r²SCAN+rVV10 gives CsBiSiS4 (P21/c) a vibrational entropy (50 K) of 44.1 J/(mol K), a vibrational entropy (100 K) of 100.1 J/(mol K), a vibrational entropy (200 K) of 184.8 J/(mol K), a vibrational entropy (298 K) of 244.3 J/(mol K), a vibrational entropy (600 K) of 358.4 J/(mol K) and a vibrational entropy (1000 K) of 445.9 J/(mol K). r²SCAN predicts that the indium silicide InSi23 (Pm-3n) has a vibrational entropy (50 K) of 31 J/(mol K), a vibrational entropy (100 K) of 120 J/(mol K), a vibrational entropy (200 K) of 326 J/(mol K), a vibrational entropy (298 K) of 506 J/(mol K), a vibrational entropy (600 K) of 881 J/(mol K) and a vibrational entropy (1000 K) of 1176 J/(mol K). r²SCAN predicts that marcasite lithium superoxide (LiO2) has a vibrational entropy (50 K) of 1.5 J/(mol K), a vibrational entropy (100 K) of 9.9 J/(mol K), a vibrational entropy (200 K) of 33.9 J/(mol K), a vibrational entropy (298 K) of 54.6 J/(mol K), a vibrational entropy (600 K) of 98.7 J/(mol K) and a vibrational entropy (1000 K) of 134.7 J/(mol K). r²SCAN gives ordered Ca2Ge0.5Si0.5 (R-3m) a vibrational entropy (50 K) of 8.4 J/(mol K), a vibrational entropy (100 K) of 32.1 J/(mol K), a vibrational entropy (200 K) of 72.9 J/(mol K), a vibrational entropy (298 K) of 100.2 J/(mol K), a vibrational entropy (600 K) of 151.2 J/(mol K) and a vibrational entropy (1000 K) of 189.0 J/(mol K). r²SCAN+rVV10 predicts that the potassium gallium chloride KGa2Cl7 (Pna21) has a vibrational entropy (50 K) of 71 J/(mol K), a vibrational entropy (100 K) of 164 J/(mol K), a vibrational entropy (200 K) of 296 J/(mol K), a vibrational entropy (298 K) of 385 J/(mol K), a vibrational entropy (600 K) of 552 J/(mol K) and a vibrational entropy (1000 K) of 678 J/(mol K). r²SCAN gives the gadolinium bismuth oxide Gd6BiO12 (R-3) a vibrational entropy (50 K) of 34 J/(mol K), a vibrational entropy (100 K) of 122 J/(mol K), a vibrational entropy (200 K) of 302 J/(mol K), a vibrational entropy (298 K) of 448 J/(mol K), a vibrational entropy (600 K) of 747 J/(mol K) and a vibrational entropy (1000 K) of 982 J/(mol K). r²SCAN+rVV10 gives the silver aluminum tin telluride AgAlSnTe4 (I-4) a vibrational entropy (50 K) of 64.4 J/(mol K), a vibrational entropy (100 K) of 140.0 J/(mol K), a vibrational entropy (200 K) of 241.5 J/(mol K), a vibrational entropy (298 K) of 306.6 J/(mol K), a vibrational entropy (600 K) of 425.6 J/(mol K) and a vibrational entropy (1000 K) of 514.5 J/(mol K). r²SCAN gives Ta4NiP (P4/mcc) a vibrational entropy (50 K) of 16.2 J/(mol K), a vibrational entropy (100 K) of 61.2 J/(mol K), a vibrational entropy (200 K) of 137.4 J/(mol K), a vibrational entropy (298 K) of 190.8 J/(mol K), a vibrational entropy (600 K) of 291.0 J/(mol K) and a vibrational entropy (1000 K) of 366.6 J/(mol K). r²SCAN+rVV10 predicts that Rb2PoSe4 (C2/m) has a vibrational entropy (50 K) of 68.6 J/(mol K), a vibrational entropy (100 K) of 154.0 J/(mol K), a vibrational entropy (200 K) of 262.5 J/(mol K), a vibrational entropy (298 K) of 329.7 J/(mol K), a vibrational entropy (600 K) of 450.1 J/(mol K) and a vibrational entropy (1000 K) of 538.3 J/(mol K). r²SCAN predicts that Mn2Ir intermetallic (Cmcm) has a vibrational entropy (50 K) of 6.9 J/(mol K), a vibrational entropy (100 K) of 28.2 J/(mol K), a vibrational entropy (200 K) of 66.9 J/(mol K), a vibrational entropy (298 K) of 93.9 J/(mol K), a vibrational entropy (600 K) of 144.6 J/(mol K) and a vibrational entropy (1000 K) of 182.4 J/(mol K). r²SCAN predicts that C15 CaNi2 (Fd-3m) has a vibrational entropy (50 K) of 6.0 J/(mol K), a vibrational entropy (100 K) of 27.9 J/(mol K), a vibrational entropy (200 K) of 67.5 J/(mol K), a vibrational entropy (298 K) of 94.8 J/(mol K), a vibrational entropy (600 K) of 145.5 J/(mol K) and a vibrational entropy (1000 K) of 183.3 J/(mol K). r²SCAN predicts that ordered Na0.5Li0.5NbO2 (P-3m1) has a vibrational entropy (50 K) of 1.2 J/(mol K), a vibrational entropy (100 K) of 8.8 J/(mol K), a vibrational entropy (200 K) of 34.8 J/(mol K), a vibrational entropy (298 K) of 61.6 J/(mol K), a vibrational entropy (600 K) of 121.2 J/(mol K) and a vibrational entropy (1000 K) of 170.0 J/(mol K). r²SCAN predicts that FeAl3 (P42/mnm) has a vibrational entropy (50 K) of 3.2 J/(mol K), a vibrational entropy (100 K) of 17.2 J/(mol K), a vibrational entropy (200 K) of 54.8 J/(mol K), a vibrational entropy (298 K) of 86.0 J/(mol K), a vibrational entropy (600 K) of 150.0 J/(mol K) and a vibrational entropy (1000 K) of 199.6 J/(mol K). r²SCAN+rVV10 gives InGeS3 (P-31m) a vibrational entropy (50 K) of 16.0 J/(mol K), a vibrational entropy (100 K) of 48.0 J/(mol K), a vibrational entropy (200 K) of 106.0 J/(mol K), a vibrational entropy (298 K) of 148.5 J/(mol K), a vibrational entropy (600 K) of 231.0 J/(mol K) and a vibrational entropy (1000 K) of 293.5 J/(mol K). r²SCAN gives the rubidium samarium fluoride RbSm3F10 (Fm-3m) a vibrational entropy (50 K) of 36 J/(mol K), a vibrational entropy (100 K) of 116 J/(mol K), a vibrational entropy (200 K) of 270 J/(mol K), a vibrational entropy (298 K) of 386 J/(mol K), a vibrational entropy (600 K) of 615 J/(mol K) and a vibrational entropy (1000 K) of 790 J/(mol K). r²SCAN predicts that Rh2Al5 (P63/mmc) has a vibrational entropy (50 K) of 8.4 J/(mol K), a vibrational entropy (100 K) of 42.0 J/(mol K), a vibrational entropy (200 K) of 117.6 J/(mol K), a vibrational entropy (298 K) of 175.7 J/(mol K), a vibrational entropy (600 K) of 289.8 J/(mol K) and a vibrational entropy (1000 K) of 377.3 J/(mol K). r²SCAN gives Sr2CdWO6 (P21/c) a vibrational entropy (50 K) of 22 J/(mol K), a vibrational entropy (100 K) of 73 J/(mol K), a vibrational entropy (200 K) of 169 J/(mol K), a vibrational entropy (298 K) of 243 J/(mol K), a vibrational entropy (600 K) of 398 J/(mol K) and a vibrational entropy (1000 K) of 521 J/(mol K). r²SCAN predicts that the dysprosium phosphide DyP5 (P21/m) has a vibrational entropy (50 K) of 12.0 J/(mol K), a vibrational entropy (100 K) of 42.0 J/(mol K), a vibrational entropy (200 K) of 102.0 J/(mol K), a vibrational entropy (298 K) of 148.8 J/(mol K), a vibrational entropy (600 K) of 244.2 J/(mol K) and a vibrational entropy (1000 K) of 318.6 J/(mol K). r²SCAN gives La2AgGaS5 (Cmc21) a vibrational entropy (50 K) of 42.3 J/(mol K), a vibrational entropy (100 K) of 113.4 J/(mol K), a vibrational entropy (200 K) of 230.4 J/(mol K), a vibrational entropy (298 K) of 311.4 J/(mol K), a vibrational entropy (600 K) of 461.7 J/(mol K) and a vibrational entropy (1000 K) of 575.1 J/(mol K). r²SCAN gives TbTaO4 (terbium tantalate) (C2/c) a vibrational entropy (50 K) of 8.4 J/(mol K), a vibrational entropy (100 K) of 31.8 J/(mol K), a vibrational entropy (200 K) of 80.4 J/(mol K), a vibrational entropy (298 K) of 121.8 J/(mol K), a vibrational entropy (600 K) of 210.6 J/(mol K) and a vibrational entropy (1000 K) of 283.2 J/(mol K). r²SCAN+U gives CoPO4 (cobalt(III) phosphate) (C2221) a vibrational entropy (50 K) of 14.4 J/(mol K), a vibrational entropy (100 K) of 37.8 J/(mol K), a vibrational entropy (200 K) of 79.2 J/(mol K), a vibrational entropy (298 K) of 114.6 J/(mol K), a vibrational entropy (600 K) of 195.0 J/(mol K) and a vibrational entropy (1000 K) of 264.6 J/(mol K). r²SCAN gives the palladium zirconium fluoride PdZrF6 (P-31c) a vibrational entropy (50 K) of 21.6 J/(mol K), a vibrational entropy (100 K) of 67.2 J/(mol K), a vibrational entropy (200 K) of 150.4 J/(mol K), a vibrational entropy (298 K) of 214.4 J/(mol K), a vibrational entropy (600 K) of 341.6 J/(mol K) and a vibrational entropy (1000 K) of 440.8 J/(mol K). r²SCAN predicts that Ag5(PO4)Se (P4/nmm) has a vibrational entropy (50 K) of 65 J/(mol K), a vibrational entropy (100 K) of 152 J/(mol K), a vibrational entropy (200 K) of 276 J/(mol K), a vibrational entropy (298 K) of 361 J/(mol K), a vibrational entropy (600 K) of 530 J/(mol K) and a vibrational entropy (1000 K) of 664 J/(mol K). r²SCAN predicts that the chromium rhodium telluride CrRh2Te4 (C2/m) has a vibrational entropy (50 K) of 32.2 J/(mol K), a vibrational entropy (100 K) of 98.7 J/(mol K), a vibrational entropy (200 K) of 200.2 J/(mol K), a vibrational entropy (298 K) of 266.0 J/(mol K), a vibrational entropy (600 K) of 385.7 J/(mol K) and a vibrational entropy (1000 K) of 473.9 J/(mol K).